Simulation summary

r2SCAN+U predicts that MnOF (space group No. 92) has a ρ of 4.62 g/cm³. r2SCAN+rVV10 predicts that hexagonal Cs$_2$NaGaF$_6$ has a total magnetic moment per atom of 0.00 μ_B/atom. PBEsol predicts that B2 NiAl (space group Pm-3m) (remark: without LO-TO splitting) has an ω$_{max}$(Γ) of 304 cm-1. r2SCAN predicts that K$_2$PdO$_2$ (space group No. 71) has a ρ of 4.47 g/cm³, a ΔE vs. competing phases of -74 meV per atom and a cohesive energy of 3.48 eV atom⁻¹. In the lab, it shows a density of 4.436 g/cm³ (X-ray density, X-ray diffraction).